Calculated properties

We ran r2SCAN on La$_{2}$Ir$_{5}$Zn$_{5}$ (Pmmm, No. 47) and found that its single-crystal elastic constant C11 is 272 GPa, its single-crystal elastic constant C12 is 118 GPa, its single-crystal elastic constant C13 is 93.5 GPa, its single-crystal elastic constant C22 is 260 GPa, its single-crystal elastic constant C23 is 103 GPa and its single-crystal elastic constant C33 is 254 GPa.